Calculated properties

Q: What does r2SCAN+rVV10 give for CdInAsS in R3m?
A: The net moment per formula unit is 0.00 μB.

Q: What does rev-vdW-DF2 give for SnTe in Pnma?
A: The net magnetic moment is 0.00 μB per formula unit.

Q: What does r2SCAN+rVV10 give for LiMgCd₂ZnInS₆ in P2/m?
A: The magnetic moment is 0.00 μB per formula unit.

Task: estimate the r2SCAN meta-GGA result for YZrGa in P4/nmm.
Answer: magnetic moment per formula unit 0.13 μB

Task: estimate the optB86b-vdW result for NaMoTl2F6 in Fm-3m.
Answer: total magnetic moment 3.0 μB/formula unit

Q: What does r2SCAN+rVV10 give for ZnSb₂O₆ in P3̄1m?
A: The magnetic moment per formula unit is 0.00 μB.

Task: estimate the r2SCAN meta-GGA result for Y₂Te₃ in Immm.
Answer: total magnetic moment per formula unit 0.00 μB

Q: What does DFT (PBE) give for Eu₇Mn₂S₁₀ in R3̄m?
A: The magnetic moment is 56.96 μB/formula unit.